Computed values

Compound & Symmetry & Theory & Remark & Total spin moment [μB/formula unit] \\
\hline
L12 FeNi$_{3}$ & Pm-3m, No. 221 & DFT-PBE & - & 4.83 \\
Mg$_{3}$Pd$_{3}$SnSb$_{2}$ & I-4m2, No. 119 & DFT-r2SCAN & - & 0.00 \\
KFe$_{2}$S$_{6}$ & Fd-3m, No. 227 & DFT-PBE & not the ground state & 3.98 \\
Na$_{2}$Fe$_{5}$O$_{8}$ & P2/m, No. 10 & DFT-r2SCAN & the magnetic order is undecided & 0.00 \\